Fe2W (space group Fd-3m, cubic) was studied in r2SCAN, where its absorption of a small sphere in water (400 to 700 nm) equals 9.3 μm²/μm³ and its absorption of a small sphere in water (700 to 1350 nm) equals 4.1 μm²/μm³.